Computed values

At the r2SCAN meta-GGA level, the Ni3Sn2 IMC shows a relative formation volume of -14.3 %, a formation enthalpy ΔH_f of -128.0 kJ/mol, a ΔE vs. competing phases of -18.5 kJ/mol, an E of 178 GPa, a bulk elastic modulus of 147 GPa and a shear modulus G of 69 GPa.
According to r2SCAN meta-GGA, Ag9In4 with Pt on 14 of 36 Ag sites and Sb on 5 of 16 In sites (remark: it fails the test of stability) has a relative formation volume of -7.89 %, a formation enthalpy ΔH_f of -0.218 eV/atom and a ΔE vs. competing phases of 0.11 eV/atom.
According to r2SCAN meta-GGA, PtGa2 with 2 of 14 Ga atoms replaced by Al has a relative formation volume of -1.22 %, a formation enthalpy ΔH_f of -0.681 eV/atom and a ΔE vs. competing phases of 0.00064 eV/atom.
At the r2SCAN meta-GGA level, NiIn with 6 of 12 Ni atoms replaced by Cu shows a relative formation volume of -5.51 %, a formation enthalpy ΔH_f of -0.160 eV/atom and a ΔE vs. competing phases of -0.0060 eV/atom.
At the r2SCAN meta-GGA level, PdAl with 4 of 12 Al atoms replaced by Sb (remark: it fails the test of stability) shows a relative formation volume of -9.82 %, a formation enthalpy ΔH_f of -0.646 eV/atom and a ΔE vs. competing phases of 0.12 eV/atom.
According to r2SCAN meta-GGA, Ni5Al3 with Pt on 5 of 15 Ni sites has a relative formation volume of -8.01 %, a formation enthalpy ΔH_f of -0.730 eV/atom and a ΔE vs. competing phases of 0.0030 eV/atom.
According to r2SCAN meta-GGA, NiZn with 4 of 10 Zn atoms replaced by Sb (remark: it fails the test of stability) has a relative formation volume of -17.2 %, a formation enthalpy ΔH_f of -0.117 eV/atom and a ΔE vs. competing phases of 0.13 eV/atom.
According to r2SCAN meta-GGA, AgIn co-doped with Cu (5 of 10 Ag sites) and Bi (2 of 10 In sites) (remark: it fails the test of stability) has a relative formation volume of -4.67 %, a formation enthalpy ΔH_f of 0.0501 eV/atom and a ΔE vs. competing phases of 0.092 eV/atom.
According to r2SCAN meta-GGA, Ag3Sn with 9 of 18 Ag atoms replaced by Au has a relative formation volume of -5.22 %, a formation enthalpy ΔH_f of -0.0615 eV/atom and a ΔE vs. competing phases of 0.035 eV/atom.
At the r2SCAN meta-GGA level, the NiGa5 IMC shows a relative formation volume of -11.26 %, a formation enthalpy ΔH_f of -88.50 kJ/mol, a ΔE vs. competing phases of 14.52 kJ/mol, an E of 136.400 GPa, a bulk elastic modulus of 91.3 GPa and a shear modulus G of 54.5 GPa.
According to r2SCAN meta-GGA, the Cu2Al3 IMC has a relative formation volume of 2.93 %, a formation enthalpy ΔH_f of -93.0 kJ/mol and a ΔE vs. competing phases of -0.90 kJ/mol.